Calculated properties

Rb3Mn2I2Cl5 (I4/mmm); r2SCAN+U+rVV10; electrons per atom (filled shells, Cl 3p) 5.7; band centre from the valence band top (filled shells, Cl 3p) -2.32 eV
C6H8Cl8N4Pt (Pnnm); r2SCAN+rVV10; electrons per atom (filled shells, H 1s) 0.6; band centre from the valence band top (filled shells, H 1s) -7.26 eV; electrons per atom (filled shells, Cl 3p) 5.3; band centre from the valence band top (filled shells, Cl 3p) -2.00 eV
Y12ZrIn3 (P4/mmm); DFT (r2SCAN); electrons per atom (filled shells, Y 4d) 2.1; band centre from the Fermi level (filled shells, Y 4d) -1.11 eV; electrons per atom (filled shells, Zr 4d) 3.0; band centre from the Fermi level (filled shells, Zr 4d) -0.80 eV; electrons per atom (filled shells, In 5s) 1.2; band centre from the Fermi level (filled shells, In 5s) -5.63 eV
Ba3MgSb2O9 (P-3m1); DFT (r2SCAN); electrons per atom (filled shells, O 2p) 5.2; band centre from the valence band top (filled shells, O 2p) -1.88 eV
Sr4CaYCu4Ga2O14 (C2); DFT (r2SCAN); electrons per atom (filled shells, Y 4d) 1.2; band centre from the Fermi level (filled shells, Y 4d) -3.50 eV; electrons per atom (filled shells, Cu 3d) 9.2; band centre from the Fermi level (filled shells, Cu 3d) -2.65 eV; electrons per atom (filled shells, Ga 4s) 0.5; band centre from the Fermi level (filled shells, Ga 4s) -5.63 eV
MgZnSnSe4 (I-4); r2SCAN+rVV10; electrons per atom (filled shells, Zn 3d) 10; band centre from the valence band top (filled shells, Zn 3d) -6.14 eV; electrons per atom (filled shells, Sn 5s) 1.3; band centre from the valence band top (filled shells, Sn 5s) -7.84 eV; electrons per atom (filled shells, Sn 5p) 2.1; electrons per atom (filled shells, Se 4p) 4.9
K8BaTe6 (I-42m); r2SCAN+rVV10; electrons per atom (filled shells, K 3p) 6.0; band centre from the Fermi level (filled shells, K 3p) -13.86 eV; electrons per atom (filled shells, Ba 5p) 6.0; band centre from the Fermi level (filled shells, Ba 5p) -12.74 eV; electrons per atom (filled shells, Te 5s) 1.8; band centre from the Fermi level (filled shells, Te 5s) -9.37 eV
NaCo(CO3)2 (R-3); r2SCAN+U; electrons per atom (filled shells, Co 3d) 7.1; band centre from the valence band top (filled shells, Co 3d) -2.20 eV; electrons per atom (filled shells, C 2p) 1.4; band centre from the valence band top (filled shells, C 2p) -6.21 eV; electrons per atom (filled shells, O 2p) 4.8; band centre from the valence band top (filled shells, O 2p) -3.39 eV